[r2SCAN+rVV10 with HSE06 band edges] HgGa4Sb4Te [R3m], Ga vacancy, site 3a at 0 0 0.2: transition level above valence band (0/-1) = 0.02 eV, transition level below conduction band (0/-1) = 0.55 eV, transition level above valence band (-1/-2) = 0.14 eV, transition level below conduction band (-1/-2) = 0.43 eV, transition level above valence band (-2/-3) = 0.39 eV, transition level below conduction band (-2/-3) = 0.19 eV
[r2SCAN with HSE06 band edges] HP-clinoenstatite MgSiO3, H_i center (remark: further charges may be stable): transition level above valence band (+1/-1) = 4.52 eV, transition level below conduction band (+1/-1) = 2.12 eV
[DFT-HSE06] rock-salt BaO [Fm-3m, no. 225], C_O center (remark: further charges may be stable): transition level above valence band (0/-1) = 2.77 eV, transition level below conduction band (0/-1) = 0.55 eV
[r2SCAN with HSE06 band edges] K3B6O10Br [R3m], Ba on K's site: transition level above valence band (+1/0) = 5.52 eV, transition level below conduction band (+1/0) = 1.13 eV, transition level above valence band (0/-1) = 6.41 eV, transition level below conduction band (0/-1) = 0.24 eV
[DFT-HSE06] wurtzite GaN, Mn_Ga center: transition level above valence band (+2/+1) = 0.48 eV, transition level below conduction band (+2/+1) = 2.72 eV, transition level above valence band (+1/0) = 0.91 eV, transition level below conduction band (+1/0) = 2.29 eV, transition level above valence band (0/-1) = 1.61 eV, transition level below conduction band (0/-1) = 1.59 eV; vs lab value: GaN (P63mc): defect level above the valence band 1.8 eV (for Mn, acceptor ionization energy), defect level below the conduction band 1.9 eV (film, for Mn, acceptor, optical threshold, approximate, optical absorption)
[DFT-HSE06] dolomite-type MgSn(BO3)2, F_O center (remark: further charges may be stable): transition level above valence band (+1/-1) = 4.60 eV, transition level below conduction band (+1/-1) = 1.24 eV
[DFT-HSE06] α-quartz SiO2 [P3221, no. 154], C_O–C_O pair (remark: C_O–C_O(-2) has rearranged away from the named sites): transition level above valence band (-1/-2) = 7.25 eV, transition level below conduction band (-1/-2) = 0.54 eV
[DFT-HSE06] SrGeO3 [P-1, no. 2], Sr_i center (remark: further charges may be stable): transition level above valence band (+2/+1) = 4.59 eV, transition level below conduction band (+2/+1) = 0.66 eV
[DFT-HSE06] SrTaF7 [P21/m, no. 11], O_F center, 4f site at (0.19, 0.08, 0.64): transition level above valence band (+2/+1) = 1.57 eV, transition level below conduction band (+2/+1) = 6.27 eV, transition level above valence band (+1/0) = 1.78 eV, transition level below conduction band (+1/0) = 6.07 eV, transition level above valence band (0/-1) = 3.79 eV, transition level below conduction band (0/-1) = 4.05 eV
[DFT-HSE06] 1T-ZrS2 [P-3m1], Nb on Zr's site: transition level above valence band (+1/0) = 1.02 eV, transition level below conduction band (+1/0) = 0.70 eV, transition level above valence band (0/-1) = 1.47 eV, transition level below conduction band (0/-1) = 0.25 eV
[r2SCAN with HSE06 band edges] LuTaO4 [I41/a, no. 88], V_O center (remark: further charges may be stable): transition level above valence band (+2/+1) = 3.55 eV, transition level below conduction band (+2/+1) = 2.46 eV, transition level above valence band (+1/0) = 4.13 eV, transition level below conduction band (+1/0) = 1.88 eV
[DD-RSH-CAM] Bi14O16(SeO4)5 [C2], F on O's site, site 4c at 0.23 0.22 0.31: transition level above valence band (+1/-1) = 2.72 eV, transition level below conduction band (+1/-1) = 2.03 eV
[DFT-HSE06] amorphous Al2O3, Zn_i center, averaged over sites (remark: this method failed its lab check; a learned potential made the glass): transition level above valence band (+2/+1) = 3.72 eV, transition level below conduction band (+2/+1) = 1.74 eV, transition level above valence band (+1/0) = 3.28 eV, transition level below conduction band (+1/0) = 2.19 eV, transition level above valence band (+2/0) = 3.50 eV, transition level below conduction band (+2/0) = 1.96 eV
[DD-RSH-CAM] Na3OCl [Pm-3m, no. 221], Cl_i center: transition level above valence band (+1/-1) = 2.65 eV, transition level below conduction band (+1/-1) = 3.33 eV
[DFT-HSE06] cubic diamond (C), As_C–O_C pair: transition level above valence band (+2/+1) = 0.42 eV, transition level below conduction band (+2/+1) = 4.88 eV
[DFT-HSE06] ZnInGaO4 [R3m, no. 160], Au_In center: transition level above valence band (+2/+1) = 1.18 eV, transition level below conduction band (+2/+1) = 1.85 eV, transition level above valence band (+1/0) = 1.48 eV, transition level below conduction band (+1/0) = 1.54 eV, transition level above valence band (0/-1) = 2.75 eV, transition level below conduction band (0/-1) = 0.28 eV
[PBE0] ordered Hf0.5Zr0.5O2 [Pc, no. 7], Sr_Hf–Ti_Hf pair, atomically ordered alloy (remark: the host may rearrange around Sr_Hf–Ti_Hf(0)): transition level above valence band (0/-2) = 1.76 eV
[r2SCAN+rVV10 with HSE06 band edges] ordered MgTe0.5Se0.5 [P3m1, no. 156], F_Te center (remark: further charges may be stable): transition level above valence band (+1/-1) = 2.37 eV, transition level below conduction band (+1/-1) = 0.30 eV
[DD-RSH-CAM] chalcopyrite CuAlSe2, V_Se center: transition level above valence band (+2/0) = 0.94 eV, transition level below conduction band (+2/0) = 2.10 eV, transition level above valence band (0/-1) = 1.99 eV, transition level below conduction band (0/-1) = 1.05 eV, transition level above valence band (-1/-2) = 2.72 eV, transition level below conduction band (-1/-2) = 0.32 eV
[DD-RSH-CAM] Cu2ZnSnS4 [I-42m], N on S's site: transition level above valence band (0/-1) = 1.31 eV, transition level below conduction band (0/-1) = 0.25 eV
[DFT-HSE06] K4Nb8SiO18(PO4)4 [P-4m2, no. 115], Ba_K center, 1a (0, 0, 0) (remark: By its imaginary polar vibration the perfect crystal would distort at 0 K, and these numbers are for the undistorted form): transition level above valence band (+1/0) = 3.48 eV, transition level below conduction band (+1/0) = 0.00 eV
[r2SCAN with HSE06 band edges] MgTa2O6 [Pbcn, no. 60], N_O center, crystallographic site 8d, x/a = 0.24, y/b = 0.37, z/c = 0.42: transition level above valence band (+3/+2) = 1.01 eV, transition level below conduction band (+3/+2) = 4.75 eV, transition level above valence band (0/-1) = 2.28 eV, transition level below conduction band (0/-1) = 3.48 eV
[r2SCAN+rVV10 with HSE06 band edges] KCdSb [P4/nmm, no. 129], Tm_Cd center (remark: further charges may be stable; 4f levels left out): transition level above valence band (+1/0) = 0.36 eV, transition level below conduction band (+1/0) = 0.01 eV
[r2SCAN with HSE06 band edges] Ba3P6O6N8 [P-3, no. 147], Sm_Ba center, 1a (0, 0, 0) (remark: 4f levels left out): transition level above valence band (+1/-1) = 3.41 eV, transition level below conduction band (+1/-1) = 2.62 eV, transition level above valence band (-1/-3) = 3.93 eV
[r2SCAN with HSE06 band edges] TiSnO4 [I41md, no. 109], Sb_Sn center: transition level above valence band (+1/0) = 3.13 eV, transition level below conduction band (+1/0) = 0.31 eV
[DFT-r2SCAN] amorphous TiO2, Cr_Ti center, averaged over sites (remark: the same calculation in HSE06 failed its lab check; a learned potential made the glass): transition level above valence band (+2/-1) = 1.30 eV
[r2SCAN with HSE06 band edges] BaLa2ZnS5 [I4/mcm, no. 140], Ba_La center (remark: further charges may be stable): transition level above valence band (0/-1) = 0.27 eV, transition level below conduction band (0/-1) = 2.06 eV
[r2SCAN with HSE06 band edges] Sc6TeO12 [R-3, no. 148], O_i center: transition level above valence band (+2/+1) = 0.43 eV, transition level below conduction band (+2/+1) = 4.98 eV, transition level above valence band (+1/0) = 1.29 eV, transition level below conduction band (+1/0) = 4.12 eV, transition level above valence band (0/-2) = 2.51 eV, transition level below conduction band (0/-2) = 2.89 eV
[r2SCAN+rVV10 with HSE06 band edges] AgInP2Se6 [P-31c, no. 163], Br_Se center: transition level above valence band (+1/0) = 0.88 eV, transition level below conduction band (+1/0) = 0.57 eV, transition level above valence band (0/-1) = 0.98 eV, transition level below conduction band (0/-1) = 0.46 eV
[r2SCAN with HSE06 band edges] schafarzikite-type MgSb2O4, V_Mg center (remark: further charges may be stable): transition level above valence band (-1/-2) = 1.29 eV, transition level below conduction band (-1/-2) = 2.14 eV
[r2SCAN+rVV10 with HSE06 band edges] stannite Ag2CdSnS4, vanadium at the Sn position: transition level above valence band (+1/0) = 0.58 eV, transition level below conduction band (+1/0) = 0.73 eV, transition level above valence band (0/-1) = 1.30 eV, transition level below conduction band (0/-1) = 0.01 eV
[DFT-HSE06] K2HfH6 [P-62m, no. 189], V_H center, on the 3g position, fractional coordinates 0.69, 0, 0.5: transition level above valence band (+1/0) = 2.86 eV, transition level below conduction band (+1/0) = 2.03 eV, transition level above valence band (0/-1) = 4.64 eV, transition level below conduction band (0/-1) = 0.24 eV